First-principles data

At the PBEsol level, WIrCu4 [#216] shows a unit cell volume of 291.3 Å³ and a number of formula units Z of 4. According to HISS, CrFeF6 [R-3] (remark: not the ground state) has a unit cell volume (hexagonal axes, 24 atoms) of 317.4 Å³ and a volume per atom of 13.22 Å³. According to PET-OMAD-S (machine-learned potential), Mg2CdSe3 [#36] has a unit-cell volume of 643.4 Å³, a number of formula units Z of 4 and a volume per atom of 26.81 Å³. At the r2SCAN level, ScMn6Sn4Ge2 [#38] shows a unit cell volume (Z = 2) of 459.4 Å³. According to PBE, ordered CdSe0.25Te0.75 [#8] has a volume of the conventional unit cell (16 atoms) of 553.7 Å³. At the MACE-MPA-0 (machine-learned potential) level, MgPb3S3Se [Cm] shows a unit cell volume of 412.4 Å³ and a number of formula units Z of 2. According to PET-OMAD-S+D3(BJ) (machine-learned potential), Sb4STe5 [#6] has a volume of the conventional unit cell of 283.9 Å³ and a number of formula units Z of 1. According to PBEsol, Sr4Al2Ge2BiAs [#6] has a unit cell volume (10 atoms) of 305.0 Å³.